Calculated properties

[MACE-MPA-0 (machine-learned potential)] Hf4NbCN4 (space group #160): G_VRH = 143.0 GPa, E_VRH = 365.9 GPa, elastic tensor component C11 = 456.7 GPa, elastic tensor component C12 = 179.4 GPa, elastic tensor component C13 = 192.9 GPa, elastic tensor component C33 = 442.8 GPa